Computed values

Within r²SCAN with spin–orbit coupling, holes in orthorhombic PdPtS2 (Pmmm) (remark: The undoped crystal's own electrons and holes change the coefficient by 10 μV/K or more up to 10¹⁹ per cm³ at 300 K, up to 10²⁰ at 600 K and up to 10²⁰ at 900 K, and the second set's often at heavier doping and lower temperature too. Those values hang on the gap, and on giving electrons and holes the same relaxation time. r2SCAN usually makes a gap too narrow. HSE06 gives these bands a gap of 0.96 eV) is found to have a thermopower S with 1e+18 carriers/cm³ at 900 K of 5 μV/K, a thermopower S with 1e+19 carriers/cm³ at 900 K of 21 μV/K, a thermopower S with 1e+20 carriers/cm³ at 900 K of 158 μV/K and a thermopower S with 1e+21 carriers/cm³ at 900 K of 186 μV/K.